Simulation summary

C24H32CuN4O6 (P-1)
functional: r2SCAN+rVV10
N_V (300 K): 5e+20 per cm³
splitting between the top valence band and the next same-spin band: 0.48 eV
separation of the valence-band edges of the two spin channels: 0.38 eV

C14H8CuN8 (Cc)
functional: r2SCAN+rVV10
N_V (300 K): 3e+20 per cm³
splitting between the top valence band and the next same-spin band: 0.02 eV
separation of the valence-band edges of the two spin channels: 0.24 eV

FeAlCrO4 (C2/c)
functional: r2SCAN+U
N_V (300 K): 5.6e+20 per cm³
splitting between the top valence band and the next same-spin band: 0.01 eV
separation of the valence-band edges of the two spin channels: 1.22 eV

GdCuW2O8 (P-1)
functional: r²SCAN
N_V (300 K): 1.2e+21 per cm³
splitting between the top valence band and the next same-spin band: 0.00 eV
separation of the valence-band edges of the two spin channels: 0.00 eV